Within DFT-r2SCAN, rhombohedral Sr₂Mg(BO₃)₂ (#166) is found to have a theoretical density of 4.25 g/cm^3 and a cohesion energy of 6.20 eV atom⁻¹.
Within r2SCAN, of the electrons alone, at long wavelengths, orthorhombic TlCdCl₃ (#62) is found to have a birefringence δ of 0.018 and a refractive index of 1.984.
Within DFT-PBEsol, tetragonal ordered Mg₀.₂₅Zn₀.₇₅Se (#121) is found to have an elastic stiffness constant C13 of 50.61 GPa, an elastic stiffness constant C33 of 79.63 GPa, an elastic stiffness constant C44 of 32.91 GPa, a νH of 0.326, an isotropic aggregate VP of 4.389 km s⁻¹ and a transverse wave speed cT in a polycrystalline solid of 2.231 km s⁻¹.
SrPdSb (Pnma) was studied in DFT-PBE, where its formation energy from the elements equals -0.9 eV atom⁻¹.
A freestanding sheet of tetragonal Ti₅AlI₂ (#139) (2 layers thick) was studied in PBE+D3(BJ), where its cleaving energy equals 0.4 J m⁻².
TaP (I41md) (at 8 GPa) was studied in DFT-PBE, where its V/N equals 15 A^3/atom.
cubic LiAcTl₂ (#225) was studied in DFT-r2SCAN, where its theoretical density equals 9.07 g/cm^3, its formation energy with respect to competing phases equals 58 meV per atom, its cohesion energy equals 2.71 eV atom⁻¹ and its Fermi-level density of states equals 0.31 per eV per atom.
Within DFT-r2SCAN, tetragonal ZnGa₂SiN₄ (#121) is found to have a net magnetic moment μ of 0.0 μ_B/atom.
Li2Sn5 (P4/mbm) was studied in DFT-r2SCAN, where its spectral bandwidth of optical hyperbolicity equals 0.00 eV, its CIE 1976 a,b chroma equals 1, its perceptual lightness L* equals 95, its CIELAB red–green component equals -1, its b* value equals 0.00 and its minimum plasma energy over polarizations equals 7.45 eV.
Within DFT-PBE, ErIrGe3 (I4mm) is found to have a theoretical density of 9.94 g/cm^3 and a Fermi-level density of states of 0.25 per eV per atom.
Within DFT-PBE, Cs2LiInSb2 (Ibam) is found to have a theoretical density of 4.57 g/cm^3 and a cohesion energy of 2.30 eV atom⁻¹.
Within r2SCAN+D3(BJ), a freestanding sheet of tetragonal LiOH (#129) (5 layers thick) is found to have a cleaving energy of 0.5 J m⁻².